Within r²SCAN+rVV10, YDy₂Na₃Te₆ (C2/m) is found to have a valence-band separation E_v1 − E_v2 of 0.00 eV. Within r²SCAN+rVV10, Cs3LaBi2S6 (C2/m) is found to have a valence-band separation E_v1 − E_v2 of 0.18 eV. Within r²SCAN+rVV10, C₁₄H₂₀N₂O₁₀ (P1̄) is found to have a valence-band separation E_v1 − E_v2 of 1.43 eV. Within r2SCAN, ReLa₂O₅ (I4/m) is found to have a valence-band separation E_v1 − E_v2 of 0.00 eV. TaBiBa₂S₆ (C2/m) was studied in r²SCAN+rVV10, where its valence-band separation E_v1 − E_v2 equals 0.16 eV. Within r²SCAN+rVV10, C₂₆H₂₀N₂O₈ (P1̄) is found to have a valence-band separation E_v1 − E_v2 of 0.05 eV. Within r2SCAN, Ba₄GeN₄ (P1̄) is found to have a valence-band separation E_v1 − E_v2 of 0.02 eV. PdSrTeO₆ (P312) was studied in r2SCAN, where its valence-band separation E_v1 − E_v2 equals 0.11 eV.